r²SCAN run on Nb₃VC₂As₂ (#156) finished: conventional cell volume = 109.8 Å³, number of formula units Z = 1
SevenNet-0 (machine-learned potential) run on ordered Cd₀.₇₅Hg₀.₂₅Te (#6) finished: unit cell volume (8 atoms) = 292.6 Å³